Computed values

| crystal | space group | functional | remark | result |
|---|---|---|---|---|
| Ag6Al | I4/mmm | r²SCAN | - | unit cell volume 237.6 Å³; number of atoms in the cell 14 |
| Ni$_2$AuLa$_2$ | Immm, orthorhombic | r2SCAN+rVV10 | - | unit cell volume 204.4 Å³; number of atoms in the cell 10 |
| ZrAg | P$\bar{3}$m1, trigonal | HSE | doubtful: it relaxed to a cell whose proportions differ from the given one's by over 8% | unit cell volume 84.17 Å³; number of atoms in the cell 4; volume per atom 21.04 Å³ |
| TiMoGe | I4/mmm | r²SCAN | - | unit cell volume (Z = 4) 192.5 Å³ |
| Sb$_2$S | P4/nmm, tetragonal | optB88-vdW | - | unit cell volume 159.4 Å³; number of atoms in the cell 6 |
| HgLi$_3$ | I4/mmm, tetragonal | r²SCAN | - | unit cell volume (24 atoms) 417.4 Å³ |
| double perovskite LuNaCs$_2$Br$_6$ | - | r²SCAN | - | unit cell volume 1424 Å³; number of atoms in the cell 40 |
| Heusler InNi$_2$Mg | - | PET-OMat-S (machine-learned potential) | - | unit cell volume (16 atoms) 235.4 Å³ |
| VCr$_2$LiO$_6$ | R3, rhombohedral | GGA-PBE | - | unit cell volume (hexagonal axes) 289.8 Å³; number of atoms in the cell 30; volume per atom 9.660 Å³ |
| Rb$_2$TeSe$_2$ | Cmc2$_1$, orthorhombic | HSE | - | unit cell volume (Z = 4) 731.0 Å³ |
| La5O4F7 | C2 | r²SCAN | - | unit cell volume 985.0 Å³; number of atoms in the cell 64 |
| SnGe2Se3 | I4/mmm | DFT-LDA | - | unit cell volume 272.1 Å³; number of atoms in the cell 12 |